Calculations on Pb(111) on BeO(10−10) (wurtzite structure) with r2SCAN+rVV10 (remark: this method failed a lab check: a work of adhesion's change between two substrates) yield a work of separation of 0.39 J/m² and a work of adhesion (at most twice the metal's surface energy) of 0.39 J/m².
With r2SCAN+rVV10, we obtain for a Ti2Se(100) [Pnnm]/V3Sn(100) [Pm-3n] junction a work of separation of 2.95 J/m², a shortest distance across of 2.36 Å and a contact potential of 0.16 eV.
Calculations on a Sr2GeSe4(100) [Ama2]/Sb2Te3(0001) [R-3m] junction with r2SCAN+rVV10 yield a work of separation of 0.297 J/m², a shortest distance across of 3.25 Å and an interface dipole of -0.361 eV.
With r2SCAN+rVV10, we obtain for Os(0001)/TiN(001) (rock salt type) a work of separation of 2.74 J/m², a work of adhesion (at most twice the metal's surface energy) of 2.74 J/m², a contact angle of 104 degrees and a spacing of 2.28 Å.
With r2SCAN+rVV10, we obtain for a WS2(0001) [P6_3/mmc]/SnSe2(0001) [P-3m1] junction a work of separation of 0.26 J/m², a shortest distance across of 3.49 Å and an interface dipole of -0.16 eV.
With r2SCAN+rVV10, we obtain for Cr(110)/Ti-ended CaTiO3(010) (orthorhombic perovskite type) (remark: this method failed a lab check: a work of adhesion's change between two substrates) a work of separation of 2.03 J/m², a work of adhesion (at most twice the metal's surface energy) of 2.03 J/m² and a contact angle of 111 degrees.
Calculations on Nb(110)/Ti2N(111) (anti-rutile type) with r2SCAN+rVV10 yield a work of separation of 3.69 J/m², a work of adhesion (at most twice the metal's surface energy) of 3.69 J/m², a contact angle of 60.6 degrees and a spacing of 2.19 Å.
Calculations on an IrO2(110) [P4_2/mnm]/Cu2ZnSiS4(110) [Pmn2_1] junction with r2SCAN+rVV10 (remark: this method failed a lab check: work of separation) yield a work of separation of 1.13 J/m².
With r2SCAN+rVV10, we obtain for an AuSn(0001) [P6_3/mmc]/GaP(110) [F-43m] junction (remark: this method failed a lab check: work of separation) a work of separation of 1.09 J/m².
With r2SCAN+rVV10, we obtain for a ZrRu(110) [Pm-3m]/FeCo(110) [Pm-3m] junction a work of separation of 4.31 J/m², a shortest distance across of 2.57 Å and a contact potential of -0.74 eV.
With r2SCAN+rVV10, we obtain for R-3m CuCrO2(1-102) on P42/mnm MgF2(100) a work of separation of 0.86 J/m², a shortest distance across of 1.98 Å and an interface dipole of -0.74 eV.
With r2SCAN+rVV10, we obtain for Fm-3m Co2MnSi(111) on Cmcm AgCuS(100) (remark: this method failed a lab check: work of separation) a work of separation of 2.64 J/m².
With r2SCAN+rVV10, we obtain for P21 HfZrO4(102) [ferroelectric hafnia (210)] on Ibam SiSe2(100) a work of separation of 0.268 J/m², a shortest distance across of 2.80 Å and an interface dipole of 0.250 eV.
Calculations on a Te(10-10) [P3_121]/CuGaS2(110) [I-42d] junction with r2SCAN+rVV10 yield a work of separation of 0.233 J/m², a shortest distance across of 2.61 Å and an interface dipole of -0.588 eV.
Calculations on a TaNi3(100) [Pmmn]/InGaZnO4(11-20) [R3m] junction with r2SCAN+rVV10 (remark: this method failed a lab check: work of separation) yield a work of separation of 2.49 J/m².
With r2SCAN+rVV10, we obtain for F-43m GaP(110) on Fddd Sc2Se3(001) a work of separation of 1.17 J/m², a shortest distance across of 2.48 Å and an interface dipole of 0.477 eV.
With r2SCAN+rVV10, we obtain for a Tc(10-10) [P6_3/mmc]/CsH(100) [Fm-3m] junction (remark: this method failed a lab check: work of separation) a work of separation of 1.43 J/m².
With r2SCAN+rVV10, we obtain for a MoO2(101) [P4_2/mnm]/Ba3P2O8(0001) [R-3m] junction (remark: this method failed a lab check: work of separation) a work of separation of 0.714 J/m².
Calculations on I4/mmm In(101) on C2/m Sr2Ru3O10(100) with r2SCAN+rVV10 yield a work of separation of 1.84 J/m², a shortest distance across of 2.06 Å and a contact potential of -0.163 eV.
With r2SCAN+rVV10, we obtain for Cr(110)/ZrSiO4(101) (zircon type) (remark: this method failed a lab check: a work of adhesion's change between two substrates) a work of separation of 1.47 J/m², a work of adhesion (at most twice the metal's surface energy) of 1.47 J/m² and a contact angle of 122 degrees.
With r2SCAN+rVV10, we obtain for a LiZnN(110) [F-43m]/InNbO4(010) [P2/c] junction a work of separation of 1.43 J/m², a shortest distance across of 1.89 Å and an interface dipole of -0.83 eV.
With r2SCAN+rVV10, we obtain for Al(111) on Ga2O3(010) (β-gallia structure) (remark: this method failed its lab check) a work of separation of 2.08 J/m², a work of adhesion (at most twice the metal's surface energy) of 2.06 J/m² and a contact angle of 0 degrees.
With r2SCAN+rVV10, we obtain for a SiC(111)B [F-43m]/Be2C(111) [Fm-3m] junction a work of separation of 2.71 J/m², a shortest distance across of 1.75 Å and an interface dipole of -0.116 eV.
With r2SCAN+rVV10, we obtain for Ni(001)/Y2Si2O7(110) (thortveitite type) (remark: this method failed a lab check: a work of adhesion's change between two substrates) a work of separation of 1.34 J/m², a work of adhesion (at most twice the metal's surface energy) of 1.34 J/m² and a contact angle of 123 degrees.